ordered SrSe0.75S0.25 (space group P2/c, monoclinic) by r2SCAN+rVV10 -> Se 4p PDOS per atom integrated over occupied states 5.5, mean energy of the filled selenium 4p states measured from the valence band edge -1.14 eV, S 3p PDOS per atom integrated over occupied states 5.5, mean energy of the filled sulfur 3p states measured from the valence band edge -1.36 eV
PtSnTe4 (space group P2/m, monoclinic) by r2SCAN+rVV10 -> unscreened Drude plasma energy 2.39 eV, minimum unscreened plasma energy over polarizations 2.13 eV, lowest plasmon energy 17.59 eV, solar absorptance of an opaque sample 43 %, luminous transmittance T_lum for a 10 nm thin film 18 %, spectral width of the hyperbolic regime 0.00 eV
Zn2AlNO2 (space group Cmc21) by GGA-PBEsol -> bulk modulus K 158 GPa
CsPdBr3 (110) surface (space group C2/c, monoclinic), 6.3 Å film by LDA (remark: doubtful: it includes the strain energy of another functional's geometry) -> E_surf 0.18 J m-2
Ag3Cu5 (space group Cmmm, orthorhombic) by PET-MAD-S 1.6 (machine-learned potential) -> Debye temperature derived from elastic moduli 290.1 K
Y3AgCd2 (space group P-3m1) by MACE-MPA-0 (machine-learned potential) -> lowest zone-center optical phonon frequency (negative if imaginary) 47.20 cm^-1
CsRbTlBr3 (space group P2_1/m, monoclinic) by r2SCAN+rVV10 -> energy separation between the two highest valence bands 0.02 eV
LaFeIrSi2 (space group I-4m2, tetragonal) by r²SCAN -> magnetic moment per atom 0.00 μB per atom
ordered Cs0.25Na0.75Li3GeO4 (space group I4/m, tetragonal) by r2SCAN with spin–orbit coupling -> hole-band spin splitting 0.00 meV, valence-band spin-splitting constant 0.00 eV Å, conduction-band spin splitting Δc 0.00 meV, spin-splitting parameter α of the conduction band 0.00 eV Å
Ba6MgAg5 (space group Cmmm, orthorhombic) by r²SCAN -> ε″ (interband, 0.5 eV) 21, ε″ (interband, 0.75 eV) 7.2, ε″ (interband, 1 eV) 5.6, ε″ (interband, 1.25 eV) 7.7, ε″ (interband, 1.5 eV) 7.1, ε″ (interband, 2 eV) 5.4
ordered Cd0.25Zn0.75Se (space group R3m, rhombohedral), +1.2% biaxial strain in the (11-20) plane by Stillinger-Weber (force field) -> mean atomic volume 24.3 Å³/atom
C2HAgN4O2 (space group P2_1/c, monoclinic) by r2SCAN+rVV10 -> bulk modulus K 28 GPa
BaAl2GeS6 (space group P1, triclinic) by r²SCAN (remark: signs depend on the cell's orientation) -> electro-optic coefficient r61 1.57 pm/V, electro-optic coefficient r32 -1.53 pm/V, electro-optic coefficient r12 1.44 pm/V, electro-optic coefficient r42 1.29 pm/V, electro-optic coefficient r23 1.20 pm/V, electro-optic coefficient r51 -1.08 pm/V
ordered BaIn0.5Ga2Al1.5 (space group P-4m2, tetragonal) by r²SCAN -> lightness (L*) 82, redness (a*) 0.00, CIE 1976 b* coordinate -3, chroma (C*ab) 3
Mn7GaN2 (space group P4/mmm) by r²SCAN -> μ0M 0.92 T, spin polarization at the Fermi level -45 %; vs lab value: Mn3.5Ga0.5N (alloy, perovskite, Pm-3m): saturation moment per atom = 0.143 μB (0 K)
BaCm(PO4)2 (space group C2/c, monoclinic) by r²SCAN -> electronic density of states at the Fermi level N(EF) 0.44 per eV per atom
InAlSeS2 (space group Cmc2_1, orthorhombic) by r2SCAN+rVV10 -> shear modulus 20.8 GPa, elastic modulus 52.7 GPa, negative ratio of transverse to axial strain 0.27, D_calc 4.05 g/cc, bulk modulus 31.8 GPa, Ranganathan–Ostoja-Starzewski anisotropy index 2.2
Ag7Ga2Al2 (space group Imm2) by r²SCAN -> silver 4d density of states at the Fermi energy per eV per silver atom 0.054, gallium 4s density of states at the Fermi energy per eV per gallium atom 0.099, gallium 4p density of states at the Fermi energy per eV per gallium atom 0.45, aluminum 3p density of states at the Fermi energy per eV per aluminum atom 0.31
CdPtRh2O6 (space group Cmmm), S substituting for O (2-fold site), 1 in 24 by HSE06 -> energy of substitution 1.57 eV
SrAg2V4O12 (space group P4/nbm, tetragonal) by r²SCAN -> mean phonon frequency ⟨ω⟩ for Ag atoms 82 cm^-1, mean phonon frequency ⟨ω⟩ for Sr atoms 136 cm^-1, mean phonon frequency ⟨ω⟩ for V atoms 397 cm^-1, mean phonon frequency ⟨ω⟩ for O atoms 421 cm^-1
Au4Ga3Bi3 (space group P3m1, trigonal) by r²SCAN -> density of states within about 0.2 eV of the Fermi energy 0.389 states/eV per atom
K3Bi2MnSe6 (space group C2/m) by r2SCAN+rVV10 -> magnetic moment at the Mn site 3.96 μB
strontium aluminum fluoride (SrAlF5) (space group P2_1/c, monoclinic), Al self-interstitial by HSE06 -> (+/3+) thermodynamic transition level above the valence band edge 6.61 eV, (+/3+) thermodynamic transition level below the conduction band edge 3.21 eV
Al4Ge3 (space group P-4, tetragonal) by r²SCAN -> magnetic moment per atom 0.00 μB per atom
FeB-type titanium monosilicide by r2SCAN-L -> formation energy -0.71 eV/atom; vs lab value: formation enthalpy = -39.2 kcal/mol (orthorhombic)
Ag4BrCl3 (space group Amm2) by PBEsol+D3(BJ)+SOC -> calculated electronic band gap 0.96 eV
Ca2SbSe (space group C2/m, monoclinic) by r2SCAN+rVV10 -> mean atoms-in-molecules (AIM) charge on Ca 1.45 e, mean atoms-in-molecules (AIM) charge on Sb -1.38 e, mean atoms-in-molecules (AIM) charge on Se -1.51 e
BaCaMgIn (space group F-43m, cubic) by r²SCAN -> unscreened plasma frequency 3.86 eV, rms Fermi velocity ⟨v_F²⟩^(1/2) 5.13 ×10⁵ m/s, bulk resistivity × electron mean free path 18.1 ×10⁻¹⁶ Ω m²
KCdBO3 (space group P6_3/mmc, hexagonal) by r²SCAN -> calculated electronic band gap 2.83 eV
stibnite antimony trisulfide (space group Pnma, orthorhombic), on the r2SCAN+rVV10 structure by r2SCAN+rVV10 with independent particles and G0W0's gap, where absorption reaches 1 per μm (remark: by direct transitions alone, 0.14 eV above the indirect gap) -> calculated optical (excitonic) gap 2.06 eV; vs lab value: band gap = 1.7 eV (antimonite)
MnFeSn (space group Pnma, orthorhombic) by r²SCAN -> shear modulus 27 GPa, elastic modulus 70 GPa
LaGa2Ge (space group P4/mmm, tetragonal) by r²SCAN -> absorption cross section per particle volume (C_abs/V) for a small sphere immersed in water, 400 to 700 nm 13 μm²/μm³, absorption cross section per particle volume (C_abs/V) for a small sphere immersed in water, 700 to 1350 nm 3.2 μm²/μm³